[r2SCAN+SOC] Mg3NbIr4 [I4/mmm]: computed band gap = 0.00 eV
[derived from AMSET without the carriers' screening of phonons (r2SCAN's bands fitted to HSE06's, with spin-orbit coupling), and from the phonons' Boltzmann equation (r2SCAN+rVV10)] Cs4P2Se9 [C2/c]: peak figure of merit with holes at 600 K for the lattice scaled from 300 K = 0.060
[PET-MAD-S 1.6 (machine-learned potential)] RbMgSb [P4/nmm], P = 0.5 GPa: volume = 33.1 Å³ per atom
[DFT-HSE06] Ag4Co2F9 [C2/c]: computed least direct gap = 0.29 eV
[DFT-r2SCAN] SrBi2Nb2O9 [Cmc2_1], temperature: 300 K: lattice thermal conductivity (a) = 0.97 W/(m K), lattice thermal conductivity (b) = 1.5 W/(m K), lattice thermal conductivity (c) = 1.6 W/(m K)
[DFT-r2SCAN] Ag2CuIn [I-4m2]: states at the Fermi level per eV per atom of its element (Ag 4d) = 0.047, states at the Fermi level per eV per atom of its element (Cu 3d) = 0.080, states at the Fermi level per eV per atom of its element (In 5s) = 0.097, states at the Fermi level per eV per atom of its element (In 5p) = 0.48
[DFT-r2SCAN] SmGa6 [P4/nbm]: wavelength (dip in reflectance) = 500 nm, reflectance (dip in reflectance) = 61 %
[DFT-r2SCAN] HfPt6Ga [P4/mmm]: elastic constant (C11) = 328 GPa, elastic constant (C12) = 197 GPa, elastic constant (C13) = 199 GPa, elastic constant (C33) = 327 GPa, elastic constant (C44) = 104 GPa, elastic constant (C66) = 110 GPa